With full matrix elements in PBEsol, on HSE06's bands, we obtain for diyttrium tritelluride in Immm a full-matrix-element electron mobility of 140 cm² V⁻¹ s⁻¹.
With r²SCAN, we obtain for V5Fe6Ni in Immm a magnetization M of 0.6 μB per atom.
Calculations on Rb2MoOCl5 in I4mm (+1% (110) biaxial strain) with r²SCAN yield a strain perpendicular to the (110) plane of -0.951 %.
With PBEsol, we obtain for PdInSb in Fmmm (fixed AgInSb cell) an electronic DOS in a window of about ±0.2 eV centered on the Fermi energy of 0.440 states/eV per atom, an unscreened plasma energy averaged over polarisation directions of 5.624 eV and a (ρλ)_avg over directions of 12.86 10⁻¹⁶ Ω m².
Calculations on CsMnMoCl6 in P312 with r2SCAN+U+rVV10 yield a Js of 0.33 T.
Calculations on In5As3S3 in Pmm2 (T = 600 K) with r2SCAN+rVV10 yield a phonon frequency below which 50% of the heat is carried of 29 1/cm and a phonon frequency below which 90% of the heat is carried of 77 1/cm.
With r2SCAN+rVV10, we obtain for HgZnSe2 in P-4m2 a bulk elastic modulus of 60 GPa.
With r2SCAN+rVV10, we obtain for Al(111) on CeO2(110) (fluorite structure) (remark: this method failed its lab check) a work of separation W_sep of 1.76 J/m², a work of adhesion (capped at twice the metal surface energy) of 1.76 J/m² and a Young–Dupré contact angle of 45 deg.
Calculations on Na2Ca2WO6 in C2/m with HSE06 yield a computed smallest direct gap of 5.04 eV, a computed Eg^SOC of 4.93 eV and a computed direct band gap with SOC of 4.95 eV.
Calculations on monolayer MoTe2 on a Ti2CCl2 electrode with r2SCAN+rVV10 yield a Wad (unrelaxed) of 0.272 J/m², a vertical distance between the monolayer and the surface of 3.62 Å, a contact work function of 4.48 eV and a vacuum level change (sheet-covered minus bare surface) of 0.0752 eV.
With HSE06, we obtain for Cs2CaEuBi2 in P-4m2 a computed smallest direct gap of 1.49 eV.
With r²SCAN, we obtain for Sr3Ga3Al2 in Cmcm a volume-normalized absorption cross section of a small nanosphere in water (400–700 nm) of 12 μm²/μm³ and a volume-normalized absorption cross section of a small nanosphere in water (700–1350 nm) of 4.7 μm²/μm³.